Simulation summary

Task: estimate the HSE06 result for orthorhombic VCu2 (space group Cmcm) (lattice fixed to that of VAu2) (remark: doubtful: the cell isn't fully relaxed).
Answer: computed band gap Eg 0.00 eV

Q: What does HSE06 give for MgVF4 (space group Cmmm)?
A: The computed band gap Eg is 4.01 eV.

Task: estimate the revPBE0 result for triclinic Ag2CdZn3Ga2S8 (space group P1) (at 6 GPa).
Answer: computed band gap Eg 3.72 eV

Q: What does HISS give for orthorhombic NbPd3 (space group Fmmm)?
A: The computed band gap Eg is 0.00 eV.

Task: estimate the HSE06 result for monoclinic RbCaMnCl5 (space group C2/c).
Answer: computed band gap Eg 5.67 eV

Q: What does HSE06 give for monoclinic Ti3V2N4 (space group C2/m) (at 4 GPa)?
A: The computed band gap Eg is 0.00 eV.

Q: What does HSE06 give for monoclinic TiNi2Pt2 (space group P2/m) (m/n superlattice, m = 1, n = 1)?
A: The computed band gap Eg is 0.00 eV.

Task: estimate the r2SCAN+U result for cubic Sr2GaCrO6 (space group Fm-3m).
Answer: computed band gap Eg 0.36 eV

Q: What does r2SCAN give for monoclinic LiCa2YSe4 (space group P2/m)?
A: The computed band gap Eg is 1.66 eV.

Q: What does PBEsol give for the (10-10) surface of Mg3Y3PtPd2 (space group P-62m) (12.6 Å film)?
A: The computed band gap Eg is 0.00 eV.

Q: What does HSE12 give for a film, in (110) orientation, of Cs2In2As2S (roughly 12 angstroms thick, using the ordered phase's crystallographic axes)?
A: The computed band gap Eg is 1.96 eV.

Q: What does r2SCAN-L give for tetragonal Fr2RhF5 (space group P4/mmm) (-2% isotropic strain within the (001) plane)?
A: The computed band gap Eg is 0.32 eV.